First-principles data

trigonal DyAl₂Si₂ (P3̄m1) / r2SCAN (remark: metallic, and in good metals electrons carry most of the heat) / Pugh's ratio B/G 1.80 / P-wave velocity V_P 5.69 km/s / shear wave velocity 3.22 km/s / Debye velocity 3.58 km/s / Debye temperature 393 K / lower limit of lattice thermal conductivity 0.92 W m⁻¹ K⁻¹
Ba3Al2As4 (Pnma), at 300 K / r2SCAN+rVV10 / frequency at which the normalised accumulated lattice thermal conductivity reaches 50% 30 1/cm / frequency at which the normalised accumulated lattice thermal conductivity reaches 90% 90 1/cm